PBEsol, quasi-harmonic to first order predicts that rocksalt tin monoarsenide (space group Fm-3m) has an average linear thermal expansion coefficient from 300 to 1000 K calculated with PBEsol of 17.2 ppm/K, an average linear thermal expansion coefficient at 300 K (PBEsol) of 16.8 ppm/K, an average Grüneisen parameter at 300 K (PBEsol) of 2.06 and a (∂P/∂T)_V at 300 K from PBEsol of 3.60 MPa/K.